Calculated properties

SrLaInO4 (#29), vacancy on the O sublattice (V_O), position 4a, x/a = 0.03, y/b = 0.46, z/c = 0.78 | r2SCAN with HSE06 band edges (remark: further charges may be stable) | number of unpaired electrons (q = +2) 0.00 | number of unpaired electrons (q = +1) 1 | number of unpaired electrons (q = 0) 0.00
PtAgZn2 (#123) | r2SCAN meta-GGA | principal component of the electric field gradient at the silver site 3.69 ×10²¹ V/m² | η of the EFG at Ag 0.00 | principal component of the electric field gradient at the zinc site -1.41 ×10²¹ V/m² | η of the EFG at Zn 0.00 | Zn quadrupolar coupling constant C_Q (absolute value) 4.15 MHz | highest pure quadrupole resonance frequency of zinc 1.25 MHz